First-principles data

r2SCAN run on tetragonal Pd-Au-Ga compound Pd₂AuGa₂ (P4/mbm, tetragonal), (1 0 0) surface, 7.1 Å thin film finished: surface energy = 1.3 J/m²